Calculated properties

LuCo3B2 (P6/mmm) was studied in DFT (r2SCAN), where its states at the Fermi level per eV per atom of its element (Lu 5d) equals 0.19, its states at the Fermi level per eV per atom of its element (Lu 4f) equals 0.007, its states at the Fermi level per eV per atom of its element (Co 3d) equals 0.45 and its states at the Fermi level per eV per atom of its element (B 2p) equals 0.19.
Within DFT (r2SCAN), TcV5Si2 (P-4m2) is found to have a states at the Fermi level per eV per atom of its element (V 3d) of 0.61, a states at the Fermi level per eV per atom of its element (Tc 4d) of 0.17 and a states at the Fermi level per eV per atom of its element (Si 3p) of 0.071.
ZnAu2Ag (Cmmm) was studied in DFT (r2SCAN), where its states at the Fermi level per eV per atom of its element (Ag 4d) equals 0.038, its states at the Fermi level per eV per atom of its element (Au 5d) equals 0.079 and its states at the Fermi level per eV per atom of its element (Zn 3d) equals 0.005.
Within DFT (r2SCAN), Al2Rh2NiFeTi2 (P-4m2) is found to have a states at the Fermi level per eV per atom of its element (Ti 3d) of 0.46, a states at the Fermi level per eV per atom of its element (Fe 3d) of 0.55, a states at the Fermi level per eV per atom of its element (Ni 3d) of 0.72, a states at the Fermi level per eV per atom of its element (Rh 4d) of 0.39 and a states at the Fermi level per eV per atom of its element (Al 3p) of 0.25.